Q: What does PET-OMat-S (machine-learned potential) give for Ti2ZnN in Cmcm?
A: The E_f is -1.11 eV/atom.

Q: What does HSE06 with spin–orbit coupling give for the MgS0.0625Se0.9375/Cd0.8125Mg0.1875S heterojunction, pseudomorphic on InP(001)?
A: The conduction band offset E_c(second layer) − E_c(first layer) is -1.00 eV, the valence band offset E_v(first layer) − E_v(second layer) is -0.110 eV, the calculated band gap of the first layer is 3.54 eV and the calculated band gap of the second layer is 2.43 eV.